r2SCAN+rVV10 predicts that Rb2PuHfTe4 in P2/m has an energy above hull (E_hull) of 33 meV per atom, a cohesive energy (E_coh) of 4.00 eV per atom, a density of states at the Fermi level of 0.49 per eV per atom, an unenhanced Sommerfeld coefficient γ of 9.20 mJ/(mol K²), a calculated density of 6.47 g/cm³ and a spin-orbit-corrected formation energy per atom of -1.219 eV per atom.